Computed values

derived from AMSET without the carriers' screening of phonons (r2SCAN's bands fitted to HSE06's, with spin-orbit coupling), and from the phonons' Boltzmann equation (r2SCAN) predicts that antiperovskite BiSr3N (temperature: 300) has a figure of merit zT at 900 K and optimal hole doping, with κ_l scaled from its 300 K value of 0.38.